DFT results

With r²SCAN, we obtain for HfHgLaP3 [P21/m, No. 11] a cell volume V (Z = 2) of 263.1 Å³ and a volume per atom of 21.93 Å³. Calculations on CrS [C2/c, No. 15] with r²SCAN yield a cell volume V of 133.4 Å³ and a number of formula units Z of 4. With HSE06, we obtain for Be3ZnSe4 [Pmm2, No. 25] a unit cell volume of 147.6 Å³ and a number of atoms in the cell of 8. Calculations on Al5N2P3 [R3m, No. 160] with PET-MAD-S 1.6+D3(BJ) (machine-learned potential) yield a unit cell volume (hexagonal axes, Z = 3) of 475.4 Å³ and a volume per atom of 15.85 Å³. With r²SCAN, we obtain for Mn2FeAl [Imm2] a unit-cell volume (8 atoms) of 103.6 Å³. With r2SCAN+U+rVV10, we obtain for CuCoO3 [P-1] a unit cell volume (Z = 2) of 92.80 Å³. Calculations on PbSr5Te6 [P-31m, No. 162] with SevenNet-l3i5 (machine-learned potential) yield a volume of the conventional unit cell (Z = 1) of 460.5 Å³ and a volume per atom of 38.37 Å³. With EAM (force field), we obtain for Cu6AgNi [Pmm2, No. 25] a unit-cell volume of 101.3 Å³ and a number of formula units Z of 1. With r2SCAN+rVV10, we obtain for MoV2Te6 [P-1, No. 2] (remark: doubtful) a volume of the unit cell of 470.7 Å³ and a number of formula units Z of 2. With PBE, we obtain for cubic SnK2Br6 [Fm-3m, No. 225] a cell volume (Z = 4) of 1287 Å³. With EAM (force field), we obtain for Mo6Ta2Ti [P-31m, No. 162] a unit cell volume (Z = 1) of 146.6 Å³. With PBEsol, we obtain for Ni2Ag6In [Immm] a unit cell volume of 281.4 Å³ and a number of formula units Z of 2. Calculations on Ni7Nd2P4 [Pmn21, No. 31] with r²SCAN yield a cell volume V (Z = 2) of 357.5 Å³. With r²SCAN, we obtain for CoZr2Ta2N6 [Pmmn] a unit cell volume of 241.6 Å³ and a number of formula units Z of 2. With optPBE-vdW, we obtain for OsP6O12 [R-3, No. 148] a unit cell volume (hexagonal axes, 57 atoms) of 839.1 Å³. With r2SCAN+rVV10, we obtain for Hf15Ti4C16As4 [P63mc] a cell volume of 1047 Å³ and a number of atoms in the cell of 78. With r²SCAN, we obtain for pyrochlore Zr2Sm2O7 a cell volume V of 1199 Å³ and a number of atoms in the cell of 88. With r2SCAN+U, we obtain for VFeCoO5 [Cmc21, No. 36] a unit cell volume of 817.3 Å³, a number of atoms in the cell of 64 and a volume per atom of 12.77 Å³. With PBEsol, we obtain for Ge3SiO8 [P2/m] a unit-cell volume of 108.3 Å³, a number of atoms in the cell of 12 and a volume per atom of 9.024 Å³. Calculations on VAlAg4O6 [F222, No. 22] with PBE yield a cell volume of 1195 Å³ and a number of formula units Z of 8. Calculations on Cu3CoMg4 [P4/mmm, No. 123] with r²SCAN yield a volume of the conventional unit cell (Z = 1) of 120.1 Å³. Calculations on Li2YAlGe2 [Pmc21] with r²SCAN yield a cell volume V of 233.0 Å³ and a number of atoms in the cell of 12. With PBE, we obtain for GaAs a cell volume V of 192.0 Å³ and a number of atoms in the cell of 8. Calculations on ordered CuSe0.5Te0.5 [Pmm2, No. 25] with PBE+D3(BJ) yield a cell volume (4 atoms) of 77.41 Å³.